Computed values

Crystal	Symmetry	System	Functional	RPA site-preference energy of CO (top minus best other site) [eV]
Zr2Ir6B	Fm-3m	(111) surface	the study of adsorption in the RPA (on RPBE's orbitals and structures)	-0.19